Calculations on Pt2Sn2VS10 [P-3m1] with PBEsol+DMFT yield a linear specific heat coefficient γ of 49.48 mJ/(mol K²). Calculations on Hf6C5 [C2/m] with r²SCAN yield an energy above hull (E_hull) of 0.0 meV per atom, an E_coh of 7.97 eV per atom, a Fermi-level density of states of 0.21 per eV per atom, a γ_band of 5.4 mJ/(mol K²), a volumetric mass density of 12.51 g/cm3 and a formation energy per atom including spin-orbit coupling of -1.041 eV per atom. Calculations on Ga4InPt3Sr2 [P-4m2] with r²SCAN yield an energy above hull (E_hull) of 32 meV per atom, an E_coh of 4.25 eV per atom, a Fermi-level density of states of 0.48 per eV per atom, a γ_band of 11.3 mJ/(mol K²), a volumetric mass density of 9.29 g/cm3 and a formation energy per atom including spin-orbit coupling of -0.794 eV per atom. Calculations on BaZnBi3 [Pmn21] with r²SCAN+rVV10 yield an energy above hull (E_hull) of 105 meV per atom, an E_coh of 2.70 eV per atom, a Fermi-level density of states of 0.34 per eV per atom, a γ_band of 4.05 mJ/(mol K²), a volumetric mass density of 8.56 g/cm3 and a formation energy per atom including spin-orbit coupling of -0.396 eV per atom. Calculations on Mg15Sc2Ba2 [R-3m] with r²SCAN yield an energy above hull (E_hull) of 27 meV per atom, an E_coh of 2.03 eV per atom, a Fermi-level density of states of 0.63 per eV per atom, a γ_band of 28.3 mJ/(mol K²) and a volumetric mass density of 2.36 g/cm3. With r²SCAN, we obtain for V3Eu5O7S6 [Pmmn] an energy above hull (E_hull) of 20 meV per atom, an E_coh of 5.44 eV per atom, a Fermi-level density of states of 0.89 per eV per atom, a γ_band of 43.9 mJ/(mol K²) and a volumetric mass density of 6.11 g/cm3. Calculations on PbRh4Li4Si3 [I4mm] with PBEsol+DMFT yield a linear specific heat coefficient γ of 6.10 mJ/(mol K²). Calculations on Sn3N4 [Fd-3m] with a learned potential, quasi-harmonic to first order, at constant pressure, without any electrons' part, on a structure that the potential relaxed and DFT didn't yield a heat capacity at constant pressure at 300 K by a learned potential of 128.1 J/(mol K). With r²SCAN, we obtain for Ni12Ca2As7 [P-6] an energy above hull (E_hull) of 9 meV per atom, an E_coh of 4.30 eV per atom, a Fermi-level density of states of 0.71 per eV per atom, a γ_band of 35.3 mJ/(mol K²) and a volumetric mass density of 7.59 g/cm3. Calculations on Au3NiBa8 [C222] with r²SCAN yield an energy above hull (E_hull) of 29 meV per atom, an E_coh of 3.00 eV per atom, a Fermi-level density of states of 0.74 per eV per atom, a γ_band of 21.0 mJ/(mol K²), a volumetric mass density of 5.00 g/cm3 and a formation energy per atom including spin-orbit coupling of -0.399 eV per atom. Calculations on V2AlBaO8 [P-3m1] with r²SCAN yield an energy above hull (E_hull) of 92 meV per atom, an E_coh of 5.88 eV per atom, a Fermi-level density of states of 0.41 per eV per atom, a γ_band of 11.6 mJ/(mol K²) and a volumetric mass density of 3.64 g/cm3. With r²SCAN+rVV10, we obtain for K6IBr5 [C2/m] an isochoric heat capacity CV at T = 50 K of 173 J/(mol K), an isochoric heat capacity CV at T = 100 K of 254 J/(mol K), an isochoric heat capacity CV at T = 200 K of 287 J/(mol K), an isochoric heat capacity CV at T = 298 K of 294 J/(mol K), an isochoric heat capacity CV at T = 600 K of 298 J/(mol K) and an isochoric heat capacity CV at T = 1000 K of 299 J/(mol K).